Simulation summary

Within r2SCAN+D4, trigonal Tb2NCl2 (space group P-3m1) is found to have a proportion of heat-carrying phonon scattering due to four-phonon interactions in an r2SCAN BTE calculation at room temperature of 7.4 % and a phonon mean free path at which the normalized cumulative κ_L reaches 0.5 (BTE with r2SCAN, T = 300 K) of 48.7 nm.
Within r2SCAN+U, Ce7O12 (space group R-3) is found to have a formation enthalpy of -3.82 eV atom⁻¹.